Simulation summary

r²SCAN run on Ir2MnGa (Fm-3m) finished: rms group velocity of electrons at the Fermi energy = 5.00 10⁵ m/s
r²SCAN run on ScNi2Si2 (I4/mmm) finished: rms group velocity of electrons at the Fermi energy = 4.45 10⁵ m/s
r²SCAN run on CsBaBi6 (R-3m) finished: rms group velocity of electrons at the Fermi energy = 4.48 10⁵ m/s, ratio of the second-smallest to the smallest plasma frequency = 6.5
r²SCAN run on KMnTe2 (I-4m2) finished: rms group velocity of electrons at the Fermi energy = 4.38 10⁵ m/s, squared plasma energy (ħω_p)² of the majority spin channel less that of the minority channel = 5.7 eV²
r²SCAN run on Mg2Ga5 (I4/mmm) finished: rms group velocity of electrons at the Fermi energy = 9.10 10⁵ m/s, ratio of the second-smallest to the smallest plasma frequency = 1.4
r²SCAN run on ThCoP (Pnma) finished: rms group velocity of electrons at the Fermi energy = 2.96 10⁵ m/s
r²SCAN run on ReGa3 (P42/mnm) finished: rms group velocity of electrons at the Fermi energy = 2.16 10⁵ m/s
r²SCAN run on TaMo2C (I4/mmm) finished: rms group velocity of electrons at the Fermi energy = 8.22 10⁵ m/s